First-principles data

Co2MnAl (space group Fm-3m, No. 225) was studied in HSE06 (remark: relaxed again to a volume 18% larger than its try's), where its bulk modulus calculated with the HSE06 hybrid functional equals 89 GPa.